Calculated properties

Task: estimate the r²SCAN result for the (C_Al + C_O) complex in alpha-Al2O3 (space group No. 167) (remark: the host may rearrange around C_Al–C_O(+7); C_Al–C_O(+7) may not be converged; C_O(+6) may not be converged; a level of C_Al–C_O may be missing).
Answer: pair binding energy for C_Al^{+1} + C_O^{+6} ⇌ (C_Al-C_O)^{+7} (positive = bound) 0.65 eV

Task: estimate the PBE0 result for the (Sr_Hf + Zr_Hf) complex in monoclinic HfO2 (remark: the host may rearrange around Sr_Hf(0)).
Answer: pair binding energy for Sr_Hf^{0} + Zr_Hf^{0} ⇌ (Sr_Hf-Zr_Hf)^{0} (positive = bound) -0.46 eV

Task: estimate the PBE0 result for the (Y_Hf + Y_Zr) complex in HfZrO4 (space group No. 7) (ordered alloy) (remark: the host may rearrange around Y_Hf–Y_Zr(+1); the host may rearrange around Y_Hf(+1)).
Answer: pair binding energy for Y_Hf^{+1} + Y_Zr^{0} ⇌ (Y_Hf-Y_Zr)^{+1} (positive = bound) 0.62 eV

Task: estimate the HSE result for Ga on Si's site next to Sb on Si's site in diamond cubic Si (space group Fd-3m).
Answer: pair binding energy for Ga_Si^{-1} + Sb_Si^{+1} ⇌ (Ga_Si-Sb_Si)^{0} (positive = bound) 0.64 eV

Task: estimate the HSE result for the (Ge_La + H_i) complex in A-La2O3 (remark: some electrons of Ge_La–H_i(-3) may be the host's own; the host may rearrange around Ge_La–H_i(-3)).
Answer: pair binding energy for n-type limit, EF = Ec (positive = bound) -1.34 eV

Task: estimate the HSE result for the (Sc_Al + Ti_Al) complex in AlN.
Answer: pair binding energy for p-type limit, EF = Ev (positive = bound) 0.07 eV, pair binding energy for EF = Ev + Eg/2 (positive = bound) 0.07 eV, pair binding energy for n-type limit, EF = Ec (positive = bound) 0.25 eV and pair binding energy for neutral pair from neutral constituents (positive = bound) 0.09 eV

Q: What does HSE give for Cl on O's site next to Si on Zr's site in monoclinic ZrO2 (space group P21/c)?
A: The pair binding energy for Cl_O^{+1} + Si_Zr^{0} ⇌ (Cl_O-Si_Zr)^{+1} (positive = bound) is 1.51 eV.

Q: What does HSE give for the (Li_Zn + N_O) complex in InGaZnO4 (space group No. 10) (ordered alloy) (remark: Li_Zn–N_O(+4) has rearranged away from the named sites; Li_Zn–N_O(+4) may not be converged; N_O(+4) may not be converged)?
A: The pair binding energy for Li_Zn^{0} + N_O^{+4} ⇌ (Li_Zn-N_O)^{+4} (positive = bound) is 1.00 eV.